DFT results

formula & symmetry & functional & remark & result & lab value \\
\hline
Cs2HfSe3 & C2/m & r2SCAN+rVV10 & - & crystal density 4.70 g cm⁻³; cohesive energy (E_coh) 4.26 eV/atom & - \\
Hf20.3Sr11.5Sc6.5O61.8 glass & - & r2SCAN+rVV10 & a learned potential made the glass & mass per unit volume 7.024 g cm⁻³; Young modulus 112.712 GPa; mean coordination of the cations 6.185; mean nearest-neighbour bond distance 2.249 angstrom; formation energy per atom (E_form) -3.650 eV/atom & - \\
lead silicide (Pb7Si) & #215 & r²SCAN & - & crystal density 7.927 g cm⁻³; average distance from each atom to its closest neighbor 2.841 angstrom; length of lattice vector a 6.766 angstrom; ⟨d⟩ from the Pb site to its 4 NNs 2.960 angstrom & - \\
Gd3Si2O8Br & #62 & r²SCAN & - & crystal density 6.17 g cm⁻³; decomposition energy (negative if stable) -2 meV per atom; cohesive energy (E_coh) 6.64 eV/atom & - \\
Pb4Zr3TiO12 & I4mm & r²SCAN & - & crystal density 7.85 g cm⁻³ & - \\
Ti-Mn compound Ti6Mn23 & #225 & r²SCAN & - & crystal density 6.18 g cm⁻³; cohesive energy (E_coh) 3.54 eV/atom; density of states at the Fermi level 0.94 per eV per atom & - \\
NiTiMoO6 & Pna21 & r2SCAN+U & - & crystal density 5.14 g cm⁻³; decomposition energy (negative if stable) 32 meV per atom & - \\
MgSbTe & #160 & r2SCAN+rVV10 & - & crystal density 4.67 g cm⁻³; decomposition energy (negative if stable) 40 meV per atom; cohesive energy (E_coh) 3.02 eV/atom; density of states at the Fermi level 0.01 per eV per atom & - \\
Sr-Ca-Y compound SrCa2Y & #123 & r²SCAN & - & crystal density 2.47 g cm⁻³ & - \\
Al21.4Si11.1Hf4.4O63.1 glass & - & r2SCAN+rVV10 & a learned potential made the glass & mass per unit volume 3.728 g cm⁻³; Young modulus 123.131 GPa; mean coordination of the cations 4.571; mean nearest-neighbour bond distance 1.812 angstrom; formation energy per atom (E_form) -3.177 eV/atom & - \\
NdMgAsO & #129 & r2SCAN+rVV10 & - & crystal density 5.53 g cm⁻³; decomposition energy (negative if stable) 223 meV per atom & - \\
amorphous Ge28Se39Te33 & - & r2SCAN+rVV10 & a learned potential made the glass & mass per unit volume 4.730 g cm⁻³; Young modulus 17.7 GPa; average atomic coordination 2.59; mean nearest-neighbour bond distance 2.506 angstrom; formation energy per atom (E_form) -0.0865 eV/atom & - \\
Ba2Ag2PbBi2Te4 & #164 & r2SCANh & - & crystal density 6.69 g cm⁻³; decomposition energy (negative if stable) 59 meV per atom & - \\
erbium ruthenium oxide (ErRu3O9) & #166 & r²SCAN & - & crystal density 6.26 g cm⁻³ & - \\
magnesium cadmium zinc oxide (Mg14CdZnO16) & #123 & r2SCANh & - & crystal density 4.21 g cm⁻³; decomposition energy (negative if stable) 37 meV per atom & - \\
barium aluminum arsenide (Ba3AlAs3) & #64 & r²SCAN & - & crystal density 4.78 g cm⁻³; decomposition energy (negative if stable) -47 meV per atom; cohesive energy (E_coh) 3.90 eV/atom & density 4.87 g/cm³ (orthorhombic, 200 K, from X-ray cell) \\
SnGe3STeSe2 & #39 & GGA-PBEsol & - & crystal density 5.776 g cm⁻³; average distance from each atom to its closest neighbor 2.636 angstrom; length of lattice vector a 7.999 angstrom; lattice constant b 11.45 angstrom; c-axis length 8.216 angstrom & - \\
MgAgAs-type LuPtSb & - & r2SCAN+rVV10 & - & crystal density 12.08 g cm⁻³; decomposition energy (negative if stable) -206 meV per atom; cohesive energy (E_coh) 5.80 eV/atom & - \\
CaC2O2N2 & #161 & r²SCAN & - & crystal density 2.68 g cm⁻³ & - \\
MoO(PO4) & #9 & r2SCAN+U & - & crystal density 3.96 g cm⁻³; decomposition energy (negative if stable) 6 meV per atom & MoO(PO4) (P4/n): density 4.06 g/cm³ (single crystal, directly measured density) \\
Zn34In5.7W4.4O55.8 glass & - & r2SCAN+rVV10 & a learned potential made the glass & mass per unit volume 6.215 g cm⁻³; Young modulus 93.400 GPa; mean coordination of the cations 4.519; mean nearest-neighbour bond distance 1.999 angstrom; formation energy per atom (E_form) -1.715 eV/atom & - \\
K2Ge2Si2O7 & P-3m1 & r²SCAN & - & crystal density 3.39 g cm⁻³; decomposition energy (negative if stable) -33 meV per atom; cohesive energy (E_coh) 5.35 eV/atom & - \\
sodium gallium selenide (NaGaSe2) & #122 & r²SCAN & - & crystal density 3.94 g cm⁻³; decomposition energy (negative if stable) -11 meV per atom; cohesive energy (E_coh) 3.26 eV/atom & - \\
scandium titanium oxide (Sc2Ti2O7) & #12 & r²SCAN & - & crystal density 3.43 g cm⁻³; cohesive energy (E_coh) 6.95 eV/atom & - \\